Computed values

Ag6LaSr2 [P6/mmm] by DFT (r2SCAN) → energy above hull 22 meV/atom, cohesive energy 3.02 eV/atom, states at Fermi level 0.49 per eV per atom, unenhanced Sommerfeld coefficient 10.35 mJ/(mol K²), density 6.83 g/cm³